Calculated properties

compound & space group & system & method & result \\
\hline
Ba3Hf2O7 & #139 & Ba monovacancy (VBa), lattice site 4e (0, 0, 0.19), growth environment where the defect forms most readily & r2SCAN with HSE06 band edges & formation energy in the +2 charge state with the Fermi level at the valence band maximum 4.19 eV; formation energy in the -1 charge state with the Fermi level at the valence band maximum 4.73 eV; formation energy in the -2 charge state with the Fermi level at the valence band maximum 5.77 eV \\
Fe2V2O7 & #15 & - & SOGGA & total magnetic moment per atom 0.73 Bohr magnetons per atom \\